DFT (r2SCAN) run on NaPd₅As₂ in Immm finished: E_above_hull = 15 meV/atom, crystal binding energy relative to isolated atoms = 3.83 eV per atom, electronic density of states at the Fermi level N(EF) = 0.43 per eV per atom, Sommerfeld parameter γ from the bare DOS at EF = 8.08 mJ/(mol K²), volumetric mass density = 8.45 g/cm3
DFT (r2SCAN) run on YScPd₄Ga₂ in P6̄m2 finished: E_above_hull = 14 meV/atom, crystal binding energy relative to isolated atoms = 4.67 eV per atom, electronic density of states at the Fermi level N(EF) = 0.55 per eV per atom, Sommerfeld parameter γ from the bare DOS at EF = 10.40 mJ/(mol K²), volumetric mass density = 8.16 g/cm3
DFT (r2SCAN) run on Ti₂NiRh₂CuAl₂ in P4̄m2 finished: E_above_hull = 45 meV/atom, crystal binding energy relative to isolated atoms = 5.24 eV per atom, electronic density of states at the Fermi level N(EF) = 0.41 per eV per atom, Sommerfeld parameter γ from the bare DOS at EF = 7.76 mJ/(mol K²), volumetric mass density = 7.28 g/cm3
DFT (r2SCAN) run on Hf₂Ni₂Zn in P4/mbm finished: E_above_hull = 20 meV/atom, crystal binding energy relative to isolated atoms = 5.14 eV per atom, electronic density of states at the Fermi level N(EF) = 0.75 per eV per atom, Sommerfeld parameter γ from the bare DOS at EF = 8.85 mJ/(mol K²), volumetric mass density = 11.48 g/cm3, E_form (SOC) = -0.451 eV per atom